1. AgCuIn2S4 (I-42m): r²SCAN E_above_hull 6 meV/atom, energy of cohesion 3.52 eV per atom, ρ 4.82 g cm⁻³
2. Cs8Au3Cl4F (R-3m): r²SCAN+rVV10 E_above_hull 95 meV/atom, energy of cohesion 3.05 eV per atom, ρ 4.60 g cm⁻³, formation energy per atom including spin-orbit coupling -1.537 eV per atom
3. Sr2SnF8 (Cm): r²SCAN E_above_hull 36 meV/atom, energy of cohesion 4.81 eV per atom, ρ 5.03 g cm⁻³, formation energy per atom including spin-orbit coupling -3.543 eV per atom
4. solongoite Ca2[B3O4(OH)4]Cl: r²SCAN E_above_hull 0.0 meV/atom, energy of cohesion 5.43 eV per atom, ρ 2.58 g cm⁻³
5. Y3ScO4Br4 (Amm2): r²SCAN+rVV10 E_above_hull 14 meV/atom, energy of cohesion 6.09 eV per atom, ρ 4.90 g cm⁻³
6. Pr3Al4AmO12 (C2): r²SCAN (remark: 4f levels left out) E_above_hull 5 meV/atom, ρ 7.49 g cm⁻³, non-4f contribution to the total magnetic moment 6 μB per formula unit
7. CdP2 (Pna21): r²SCAN E_above_hull 0.0 meV/atom, energy of cohesion 2.82 eV per atom, ρ 4.13 g cm⁻³ [observed: density = 4.18 g/cm³ (α, single crystal, X-ray)]
8. C17H14O3S2 (P-1): r²SCAN+rVV10 E_above_hull 215 meV/atom, energy of cohesion 5.08 eV per atom, ρ 1.55 g cm⁻³